Computed values

Al3Ga3S6TeSe2 (space group Cm) (+1% biaxial strain in the (001) plane) was studied in TASK, where its average electron effective mass equals 0.45 m_0.
O8 Sn3 Sr2 (space group P6₃mc, #186) was studied in r²SCAN, where its phonon free energy at 50 K equals 61 meV/atom, its phonon free energy at 100 K equals 59 meV/atom, its phonon free energy at 200 K equals 49 meV/atom, its phonon free energy at 298 K equals 31 meV/atom, its phonon free energy at 600 K equals -61 meV/atom and its phonon free energy at 1000 K equals -239 meV/atom.
Mg1 S5 Sn4 (space group I4/m, #87) was studied in r²SCAN (remark: doubtful: the cell is unstable against strain in DFT), where its c11 equals 77.04 GPa, its c12 equals 16.17 GPa, its c13 equals 20.58 GPa, its c33 equals 116.1 GPa and its c44 equals -63.75 GPa.
perovskite LaLuO₃ was studied in GGA-PBEsol, where its V/N equals 14.4 Å³/atom.
Within HSE06 + spin-orbit coupling, holes in B1 Cl2 Cs1 O3 Zn2 (space group R32, #155) is found to have a Seebeck coefficient α for a doping density of 1e+18/cm³ at 300 K of 670 μV/K, a Seebeck coefficient α for a doping density of 1e+19/cm³ at 300 K of 471 μV/K, a Seebeck coefficient α for a doping density of 1e+20/cm³ at 300 K of 274 μV/K and a Seebeck coefficient α for a doping density of 1e+21/cm³ at 300 K of 89 μV/K.
CuZn(110) on LaInO3(100) (orthorhombic perovskite structure) was studied in r2SCAN+rVV10 (remark: this method failed a lab check: a work of adhesion's change between two substrates), where its work of separation equals 1.23 J m⁻², its adhesion work (no more than twice the surface energy of the metal) equals 1.23 J m⁻² and its Young's contact angle equals 104 degrees.
Within r²SCAN, Mn3 Pd12 Te1 (space group P4/mmm, #123) is found to have a computed E_gap of 0.00 eV.
Within HSE, CoAsTe (space group P21/c) is found to have a computed minimum direct band gap of 0.60 eV, a computed E_g (with SOC) of 0.08 eV and a computed minimum direct band gap with spin-orbit coupling of 0.62 eV.
Within r²SCAN, Fe2 Ge2 La1 (space group I4/mmm, #139) is found to have an EFG tensor eigenvalue V_zz for La of -2.64 ×10²¹ V/m², an EFG asymmetry (La) of 0.00, a La NQCC (absolute value) of 13.1 MHz, a highest nuclear quadrupole resonance frequency of lanthanum of 2.81 MHz, an EFG tensor eigenvalue V_zz for Fe of -1.22 ×10²¹ V/m² and an EFG asymmetry (Fe) of 0.00.
Within PET-MAD-S 1.6 (machine-learned potential), Ag5 Pt3 (space group Cmmm, #65) is found to have a V/N of 16.4 Å³/atom.
The (102) surface of NaMg4Ga (space group Pmma) was studied in r²SCAN, where its surface energy σ equals 0.56 J m⁻².
Mg on La's site in Ca4LaO(BO3)3 (space group Cm) was studied in HSE, where its (1-/0) level relative to the valence band maximum equals 0.62 eV and its (1-/0) level's depth below the conduction band minimum equals 5.44 eV.
Within r2SCAN + spin-orbit coupling, electrons in AgMg2InSe4 (space group I-42m) is found to have a Seebeck coefficient α for a doping density of 1e+18/cm³ at 900 K of -419 μV/K, a Seebeck coefficient α for a doping density of 1e+19/cm³ at 900 K of -228 μV/K and a Seebeck coefficient α for a doping density of 1e+20/cm³ at 900 K of -84 μV/K.
Within PET-MAD-S 1.6 (machine-learned potential), La6AsP2Sb3 (space group C2/m) is found to have a bulk modulus of 54 GPa.
Within r²SCAN, Sc3C4 (space group Cmcm) is found to have a density ρ of 3.60 g/cm3, an energy above the convex hull of competing phases of -3 meV/atom, a cohesive energy (E_coh) of 6.63 eV/atom and an electronic density of states at the Fermi level N(E_F) of 0.29 per eV per atom.
A Va_O center in Ga1 Li1 O6 Si2 (space group C2/c, #15) (at (0.13, 0.26, 0.67), Wyckoff 8f) was studied in HSE (remark: further charges may be stable; The perfect crystal gains by a distortion that a defect or a carrier set off in another calculation, so it is probably unstable at 0 K, and these numbers are for the undistorted form), where its (0/2+) level relative to the valence band maximum equals 3.72 eV and its (0/2+) level's depth below the conduction band minimum equals 2.79 eV.
K₂Se(111) deposited on trigonal SiO₂(101̄0) was studied in r2SCAN+rVV10, where its minimum interfacial distance equals 2.31 Å.
Co1 Fe5 Zn2 (space group Pbam, #55) was studied in r²SCAN, where its V/N equals 12.0 Å³/atom.
a film of Pd(001) on CdF₂(110) was studied in r2SCAN+rVV10 (remark: this method failed a lab check: a work of adhesion's change between two substrates), where its work of separation equals 1.16 J m⁻², its adhesion work (no more than twice the surface energy of the metal) equals 1.16 J m⁻² and its Young's contact angle equals 116 degrees.
Within r²SCAN, Al1 Fe47 Ge16 (space group I4/mmm, #139) is found to have a density ρ of 8.02 g/cm3, an energy above the convex hull of competing phases of 9 meV/atom, a cohesive energy (E_coh) of 4.52 eV/atom and an electronic density of states at the Fermi level N(E_F) of 0.40 per eV per atom.
The (112) surface plane of Ca1 F8 Li1 U1 (space group I4̄, #82) (terminated by F over F and F, from the bulk band edges) was studied in HSE, where its surface ionization potential (IP) equals 9.00 eV.
Within r2SCAN + spin-orbit coupling, F6 Ga1 In1 Mg1 (space group P312, #149) is found to have a valence-band spin splitting of 0.00 meV and a conduction-band spin splitting of 0.00 meV.
Within HSE, La in place of Ti at the interface of C49-TiSi2(010) on Si0.5Ge0.5(001) (1.62×10¹⁴ per cm²) (remark: a lone dopant may differ; an idealized interface; the same calculation in r2SCAN failed its lab check) is found to have a ΔE(X_Ti, layer 2 of C49-TiSi₂), referenced to the main interface site of 0.00 eV and a relative energy of a dopant substituting for Ti in bulk C49-TiSi₂ (main interface site = 0) of 3.40 eV.
Within LDA, Ga1 Mg1 O4 Y1 (space group Imma, #74) (remark: doubtful: it includes the strain energy of another functional's geometry) is found to have an E_form of -2.99 eV/atom.